Calculated properties

Within HISS, trigonal Ge₅Si₂C (space group P3m1, No. 156) (+0.75% uniaxial strain along [11-20]) is found to have an average volume per atom of 19.0 A^3/atom.
Within optB88-vdW, MoOCl4 (space group I4) is found to have an average volume per atom of 23.0 A^3/atom.
rhombohedral LuCsCl₂Br₂ (space group R3m, No. 160) (at 2 GPa) was studied in PBEsol, where its average volume per atom equals 30.3 A^3/atom.
orthorhombic In₃PAs₂ (space group Immm, No. 71) was studied in r2SCAN, where its average volume per atom equals 22.2 A^3/atom.
Within r²SCAN+rVV10, tetragonal RuLaSi₃ (space group I4mm, No. 107) is found to have an average volume per atom of 18.0 A^3/atom.
orthorhombic Hg₃CdSTe₃ (space group Amm2, No. 38) was studied in HISS, where its average volume per atom equals 32.1 A^3/atom.
cubic AlSc₃ (space group Pm3̄m, No. 221) was studied in PBEsol, where its average volume per atom equals 20.9 A^3/atom.
Within vdW-DF3-opt2, tetragonal SnIn₂Te (space group I4̄2d, No. 122) is found to have an average volume per atom of 36.9 A^3/atom.